First-principles data

compound; symmetry; method; unit cell volume [Å³]; number of formula units Z; volume per atom [Å³]
HfZrPtCo; F-43m; r2SCAN+rVV10; 277.5; 4; 17.34